First-principles data

## BaMgH3F in No. 63
r2SCAN shifted to the HSE06 gap results
direct optical absorption onset E_onset at 1 μm⁻¹: 3.91 eV
theoretical excess of the optical onset over the energy gap: 1.21 eV
direct optical absorption onset E_onset at 10 μm⁻¹: 4.59 eV
direct-transition absorption coefficient α(589 nm): 0.00 per μm
ideal solar conversion efficiency of a 0.5 micron thick PV cell without phonon-assisted absorption: 0.3 %

## C12H18BaN8O10 in No. 5
r2SCAN+rVV10 shifted to the HSE06 gap results
direct optical absorption onset E_onset at 1 μm⁻¹: 4.23 eV
theoretical excess of the optical onset over the energy gap: 0.04 eV
direct optical absorption onset E_onset at 10 μm⁻¹: 5.72 eV
direct-transition absorption coefficient α(589 nm): 0.00 per μm
ideal solar conversion efficiency of a 0.5 micron thick PV cell without phonon-assisted absorption: 0.0 %

## SrCe2S4 in I-42d
r2SCAN shifted to the HSE06 gap results
direct optical absorption onset E_onset at 1 μm⁻¹: 3.14 eV
theoretical excess of the optical onset over the energy gap: 0.01 eV
direct optical absorption onset E_onset at 10 μm⁻¹: 4.66 eV
direct-transition absorption coefficient α(589 nm): 0.00 per μm
ideal solar conversion efficiency of a 0.5 micron thick PV cell without phonon-assisted absorption: 2.4 %

## Na3H2At in No. 139
r2SCAN shifted to the HSE06 gap results
direct optical absorption onset E_onset at 1 μm⁻¹: 4.47 eV
theoretical excess of the optical onset over the energy gap: 0.29 eV
direct optical absorption onset E_onset at 10 μm⁻¹: 4.57 eV
direct-transition absorption coefficient α(589 nm): 0.00 per μm
ideal solar conversion efficiency of a 0.5 micron thick PV cell without phonon-assisted absorption: 0.0 %

## K2HgZn2H6 in No. 2
r2SCAN shifted to the HSE06 gap results
direct optical absorption onset E_onset at 1 μm⁻¹: 4.05 eV
theoretical excess of the optical onset over the energy gap: 0.46 eV
direct optical absorption onset E_onset at 10 μm⁻¹: 4.15 eV
direct-transition absorption coefficient α(589 nm): 0.00 per μm
ideal solar conversion efficiency of a 0.5 micron thick PV cell without phonon-assisted absorption: 0.0 %

## β-PbTeO3
r2SCAN shifted to the HSE06 gap results
direct optical absorption onset E_onset at 1 μm⁻¹: 4.14 eV
theoretical excess of the optical onset over the energy gap: 0.31 eV
direct optical absorption onset E_onset at 10 μm⁻¹: 4.27 eV
direct-transition absorption coefficient α(589 nm): 0.00 per μm
ideal solar conversion efficiency of a 0.5 micron thick PV cell without phonon-assisted absorption: 0.0 %

## RbTlIBr in No. 123
r2SCAN+rVV10 shifted to the HSE06 gap results
direct optical absorption onset E_onset at 1 μm⁻¹: 3.43 eV
theoretical excess of the optical onset over the energy gap: 0.24 eV
direct optical absorption onset E_onset at 10 μm⁻¹: 4.06 eV
direct-transition absorption coefficient α(589 nm): 0.00 per μm
ideal solar conversion efficiency of a 0.5 micron thick PV cell without phonon-assisted absorption: 1.7 %

## HfSi2O6 in No. 15
r2SCAN shifted to the HSE06 gap results
direct optical absorption onset E_onset at 1 μm⁻¹: 7.53 eV
theoretical excess of the optical onset over the energy gap: 0.09 eV
direct optical absorption onset E_onset at 10 μm⁻¹: 7.59 eV
direct-transition absorption coefficient α(589 nm): 0.00 per μm
ideal solar conversion efficiency of a 0.5 micron thick PV cell without phonon-assisted absorption: 0.0 %

## Gd2CuO4 in No. 64
r2SCAN shifted to the HSE06 gap results
direct optical absorption onset E_onset at 1 μm⁻¹: 3.24 eV
theoretical excess of the optical onset over the energy gap: 0.62 eV
direct optical absorption onset E_onset at 10 μm⁻¹: 3.28 eV
direct-transition absorption coefficient α(589 nm): 0.00 per μm
ideal solar conversion efficiency of a 0.5 micron thick PV cell without phonon-assisted absorption: 2.1 %

## NaGaTeS in I212121
r2SCAN+rVV10 shifted to the HSE06 gap results
direct optical absorption onset E_onset at 1 μm⁻¹: 3.14 eV
theoretical excess of the optical onset over the energy gap: 0.13 eV
direct optical absorption onset E_onset at 10 μm⁻¹: 3.76 eV
direct-transition absorption coefficient α(589 nm): 0.00 per μm
ideal solar conversion efficiency of a 0.5 micron thick PV cell without phonon-assisted absorption: 3.3 %

## RbMgScSe3 in No. 11
r2SCAN+rVV10 shifted to the HSE06 gap results
direct optical absorption onset E_onset at 1 μm⁻¹: 3.20 eV
theoretical excess of the optical onset over the energy gap: 0.44 eV
direct optical absorption onset E_onset at 10 μm⁻¹: 3.39 eV
direct-transition absorption coefficient α(589 nm): 0.00 per μm
ideal solar conversion efficiency of a 0.5 micron thick PV cell without phonon-assisted absorption: 2.5 %

## TlClO3 in No. 160
r2SCAN shifted to the HSE06 gap results
direct optical absorption onset E_onset at 1 μm⁻¹: 5.66 eV
theoretical excess of the optical onset over the energy gap: 0.00 eV
direct optical absorption onset E_onset at 10 μm⁻¹: 5.91 eV
direct-transition absorption coefficient α(589 nm): 0.00 per μm
ideal solar conversion efficiency of a 0.5 micron thick PV cell without phonon-assisted absorption: 0.0 %

## Li3InF6 in No. 14
r2SCAN shifted to the HSE06 gap results
direct optical absorption onset E_onset at 1 μm⁻¹: 7.79 eV
theoretical excess of the optical onset over the energy gap: 0.10 eV
direct optical absorption onset E_onset at 10 μm⁻¹: 8.32 eV
direct-transition absorption coefficient α(589 nm): 0.00 per μm
ideal solar conversion efficiency of a 0.5 micron thick PV cell without phonon-assisted absorption: 0.0 %

## BaPb3Cl8 in No. 139
r2SCAN+rVV10 shifted to the HSE06 gap results
direct optical absorption onset E_onset at 1 μm⁻¹: 5.00 eV
theoretical excess of the optical onset over the energy gap: 0.71 eV
direct optical absorption onset E_onset at 10 μm⁻¹: 5.28 eV
direct-transition absorption coefficient α(589 nm): 0.00 per μm
ideal solar conversion efficiency of a 0.5 micron thick PV cell without phonon-assisted absorption: 0.0 %

## HfNBr in Pmmn
r2SCAN+rVV10 shifted to the HSE06 gap results
direct optical absorption onset E_onset at 1 μm⁻¹: 3.23 eV
theoretical excess of the optical onset over the energy gap: 0.00 eV
direct optical absorption onset E_onset at 10 μm⁻¹: 4.56 eV
direct-transition absorption coefficient α(589 nm): 0.00 per μm
ideal solar conversion efficiency of a 0.5 micron thick PV cell without phonon-assisted absorption: 2.6 %

## C14H16N6O2 in No. 9
r2SCAN+rVV10 shifted to the HSE06 gap results
direct optical absorption onset E_onset at 1 μm⁻¹: 3.58 eV
theoretical excess of the optical onset over the energy gap: 0.01 eV
direct optical absorption onset E_onset at 10 μm⁻¹: 3.65 eV
direct-transition absorption coefficient α(589 nm): 0.00 per μm
ideal solar conversion efficiency of a 0.5 micron thick PV cell without phonon-assisted absorption: 0.9 %

## CsRa2Ni2F9 in No. 160
r2SCAN+U shifted to the HSE06 gap results
direct optical absorption onset E_onset at 1 μm⁻¹: 6.41 eV
theoretical excess of the optical onset over the energy gap: 0.04 eV
direct optical absorption onset E_onset at 10 μm⁻¹: 6.70 eV
direct-transition absorption coefficient α(589 nm): 0.00 per μm
ideal solar conversion efficiency of a 0.5 micron thick PV cell without phonon-assisted absorption: 0.0 %

## CaCu2F6 in No. 139
r2SCAN shifted to the HSE06 gap results
direct optical absorption onset E_onset at 1 μm⁻¹: 4.19 eV
theoretical excess of the optical onset over the energy gap: 0.14 eV
direct optical absorption onset E_onset at 10 μm⁻¹: 4.62 eV
direct-transition absorption coefficient α(589 nm): 0.00 per μm
ideal solar conversion efficiency of a 0.5 micron thick PV cell without phonon-assisted absorption: 0.0 %

## C12H12O6P2Pb in No. 15
r2SCAN+rVV10 shifted to the HSE06 gap results
direct optical absorption onset E_onset at 1 μm⁻¹: 5.37 eV
theoretical excess of the optical onset over the energy gap: 0.02 eV
direct optical absorption onset E_onset at 10 μm⁻¹: 5.39 eV
direct-transition absorption coefficient α(589 nm): 0.00 per μm
ideal solar conversion efficiency of a 0.5 micron thick PV cell without phonon-assisted absorption: 0.0 %

## C11H13N3O3 in No. 2
r2SCAN+rVV10 shifted to the HSE06 gap results
direct optical absorption onset E_onset at 1 μm⁻¹: 5.01 eV
theoretical excess of the optical onset over the energy gap: 0.00 eV
direct optical absorption onset E_onset at 10 μm⁻¹: 5.48 eV
direct-transition absorption coefficient α(589 nm): 0.00 per μm
ideal solar conversion efficiency of a 0.5 micron thick PV cell without phonon-assisted absorption: 0.0 %

## scheelite RaMoO4
r2SCAN shifted to the HSE06 gap results
direct optical absorption onset E_onset at 1 μm⁻¹: 5.80 eV
theoretical excess of the optical onset over the energy gap: 0.16 eV
direct optical absorption onset E_onset at 10 μm⁻¹: 5.90 eV
direct-transition absorption coefficient α(589 nm): 0.00 per μm
ideal solar conversion efficiency of a 0.5 micron thick PV cell without phonon-assisted absorption: 0.0 %

## CaMg5Cl12 in C2/m
r2SCAN+rVV10 shifted to the HSE06 gap results
direct optical absorption onset E_onset at 1 μm⁻¹: 6.95 eV
theoretical excess of the optical onset over the energy gap: 0.11 eV
direct optical absorption onset E_onset at 10 μm⁻¹: 7.60 eV
direct-transition absorption coefficient α(589 nm): 0.00 per μm
ideal solar conversion efficiency of a 0.5 micron thick PV cell without phonon-assisted absorption: 0.0 %

## InNbO4 in No. 13
r2SCAN shifted to the HSE06 gap results
direct optical absorption onset E_onset at 1 μm⁻¹: 5.00 eV
theoretical excess of the optical onset over the energy gap: 0.19 eV
direct optical absorption onset E_onset at 10 μm⁻¹: 5.21 eV
direct-transition absorption coefficient α(589 nm): 0.00 per μm
ideal solar conversion efficiency of a 0.5 micron thick PV cell without phonon-assisted absorption: 0.0 %

## CsAuI4O12 in No. 2
r2SCAN shifted to the HSE06 gap results
direct optical absorption onset E_onset at 1 μm⁻¹: 3.48 eV
theoretical excess of the optical onset over the energy gap: 0.06 eV
direct optical absorption onset E_onset at 10 μm⁻¹: 3.61 eV
direct-transition absorption coefficient α(589 nm): 0.00 per μm
ideal solar conversion efficiency of a 0.5 micron thick PV cell without phonon-assisted absorption: 1.3 %

## C7H24NNaO5S2 in No. 2
r2SCAN+rVV10 shifted to the HSE06 gap results
direct optical absorption onset E_onset at 1 μm⁻¹: 4.13 eV
theoretical excess of the optical onset over the energy gap: 0.32 eV
direct optical absorption onset E_onset at 10 μm⁻¹: 4.63 eV
direct-transition absorption coefficient α(589 nm): 0.00 per μm
ideal solar conversion efficiency of a 0.5 micron thick PV cell without phonon-assisted absorption: 0.0 %

## SrCm2O4 in No. 63
r2SCAN shifted to the HSE06 gap results
direct optical absorption onset E_onset at 1 μm⁻¹: 3.80 eV
theoretical excess of the optical onset over the energy gap: 0.11 eV
direct optical absorption onset E_onset at 10 μm⁻¹: 4.21 eV
direct-transition absorption coefficient α(589 nm): 0.00 per μm
ideal solar conversion efficiency of a 0.5 micron thick PV cell without phonon-assisted absorption: 0.3 %

## In2HfTeO8 in No. 65
r2SCAN shifted to the HSE06 gap results
direct optical absorption onset E_onset at 1 μm⁻¹: 3.61 eV
theoretical excess of the optical onset over the energy gap: 0.60 eV
direct optical absorption onset E_onset at 10 μm⁻¹: 4.61 eV
direct-transition absorption coefficient α(589 nm): 0.00 per μm
ideal solar conversion efficiency of a 0.5 micron thick PV cell without phonon-assisted absorption: 1.1 %

## SnGe2F6 in No. 15
r2SCAN+rVV10 shifted to the HSE06 gap results
direct optical absorption onset E_onset at 1 μm⁻¹: 4.98 eV
theoretical excess of the optical onset over the energy gap: 0.38 eV
direct optical absorption onset E_onset at 10 μm⁻¹: 5.34 eV
direct-transition absorption coefficient α(589 nm): 0.00 per μm
ideal solar conversion efficiency of a 0.5 micron thick PV cell without phonon-assisted absorption: 0.0 %

## CsSnF3 in Pnma
r2SCAN shifted to the HSE06 gap results
direct optical absorption onset E_onset at 1 μm⁻¹: 4.77 eV
theoretical excess of the optical onset over the energy gap: 0.05 eV
direct optical absorption onset E_onset at 10 μm⁻¹: 4.83 eV
direct-transition absorption coefficient α(589 nm): 0.00 per μm
ideal solar conversion efficiency of a 0.5 micron thick PV cell without phonon-assisted absorption: 0.0 %

## C7H17Cl3NOTa in No. 2
r2SCAN+rVV10 shifted to the HSE06 gap results
direct optical absorption onset E_onset at 1 μm⁻¹: 4.28 eV
theoretical excess of the optical onset over the energy gap: 0.04 eV
direct optical absorption onset E_onset at 10 μm⁻¹: 4.59 eV
direct-transition absorption coefficient α(589 nm): 0.00 per μm
ideal solar conversion efficiency of a 0.5 micron thick PV cell without phonon-assisted absorption: 0.0 %

## CaSnP4O12 in No. 15
r2SCAN shifted to the HSE06 gap results
direct optical absorption onset E_onset at 1 μm⁻¹: 5.49 eV
theoretical excess of the optical onset over the energy gap: 0.06 eV
direct optical absorption onset E_onset at 10 μm⁻¹: 5.54 eV
direct-transition absorption coefficient α(589 nm): 0.00 per μm
ideal solar conversion efficiency of a 0.5 micron thick PV cell without phonon-assisted absorption: 0.0 %

## K3CeAc3O8 in No. 166
r2SCAN shifted to the HSE06 gap+SOC results
direct optical absorption onset E_onset at 1 μm⁻¹: 4.41 eV
theoretical excess of the optical onset over the energy gap: 0.47 eV
direct optical absorption onset E_onset at 10 μm⁻¹: 4.96 eV
direct-transition absorption coefficient α(589 nm): 0.00 per μm
ideal solar conversion efficiency of a 0.5 micron thick PV cell without phonon-assisted absorption: 0.0 %